Calculated properties

Cr2ZrO8 (space group P-3m1, trigonal) / r²SCAN+rVV10 (remark: has imaginary modes) / highest phonon frequency 1098 cm-1 / highest longitudinal phonon frequency at gamma 1096 cm-1
C13H14Cl2CoN2 (space group Imm2, orthorhombic) / r²SCAN+rVV10 / highest phonon frequency 3452 cm-1 / highest longitudinal phonon frequency at gamma 3452 cm-1 / mean phonon frequency 1145 cm-1 / Debye temperature of the mean phonon frequency 2197 K / widest phonon gap 1400 cm-1 / zero point energy 213.0 meV/atom
LiIO4 (space group P2_1/c, monoclinic) / r2SCAN / highest phonon frequency 905 cm-1 / highest longitudinal phonon frequency at gamma 905 cm-1 / mean phonon frequency 366 cm-1 / Debye temperature of the mean phonon frequency 701 K / widest phonon gap 364 cm-1 / zero point energy 68.0 meV/atom
C8H16N2O8S2 (space group P-1, triclinic) / r²SCAN+rVV10 / highest phonon frequency 3397 cm-1 / highest longitudinal phonon frequency at gamma 3396 cm-1 / mean phonon frequency 1097 cm-1 / Debye temperature of the mean phonon frequency 2104 K / widest phonon gap 413 cm-1 / zero point energy 203.9 meV/atom
ordered Hf0.5Zr0.5S3 (space group Pm, monoclinic) / r²SCAN+rVV10 / highest phonon frequency 543 cm-1 / highest longitudinal phonon frequency at gamma 537 cm-1 / mean phonon frequency 235 cm-1 / Debye temperature of the mean phonon frequency 452 K / widest phonon gap 164 cm-1 / zero point energy 43.8 meV/atom
KLiThSe3 (space group Cmcm) / r²SCAN+rVV10 / highest phonon frequency 424 cm-1 / highest longitudinal phonon frequency at gamma 424 cm-1 / mean phonon frequency 156 cm-1 / Debye temperature of the mean phonon frequency 299 K / widest phonon gap 102 cm-1 / zero point energy 29.0 meV/atom
Bi12SiO20 (space group I23, cubic) / r2SCAN / highest phonon frequency 849 cm-1 / highest longitudinal phonon frequency at gamma 849 cm-1 / mean phonon frequency 284 cm-1 / Debye temperature of the mean phonon frequency 544 K / widest phonon gap 130 cm-1 / zero point energy 52.7 meV/atom
Ti2In2N (space group R-3m, rhombohedral) / r2SCAN / highest phonon frequency 561 cm-1 / mean phonon frequency 243 cm-1 / Debye temperature of the mean phonon frequency 466 K / widest phonon gap 171 cm-1 / zero point energy 45.2 meV/atom / isochoric specific heat at 298 K 0.319 J/(g K)